DFT results

| Compound | Symmetry | Functional | Result |
|---|---|---|---|
| CaPd5 | P6/mmm | r2SCAN meta-GGA | cell volume V 107.4 Å³; number of atoms in the cell 6; volume per atom 17.90 Å³ |
| Zr2SbON3 | P-3m1 | r2SCAN meta-GGA | volume of the unit cell 246.4 Å³; number of formula units Z 2 |
| Cd2 Se1 Te1 | #156 | Stillinger-Weber (force field) | unit cell volume 122.9 Å³; number of atoms in the cell 4; volume per atom 30.73 Å³ |
| Al3 Ru1 Y3 | #12 | r2SCAN meta-GGA | unit cell volume 637.0 Å³; number of formula units Z 4 |
| Co1 Ge4 Ni2 Pt1 | #6 | r2SCAN meta-GGA | unit cell volume 111.5 Å³; number of atoms in the cell 8 |
| Co3 Zn1 | #123 | SOGGA | unit cell volume (4 atoms) 43.42 Å³ |
| Ba4 Bi2 Ca1 O2 | #123 | GGA-PBEsol | unit cell volume (Z = 1) 283.0 Å³ |
| TiNi4Cu3 | I4/mmm | PET-OMat-S (machine-learned potential) | volume of the unit cell (16 atoms) 186.2 Å³ |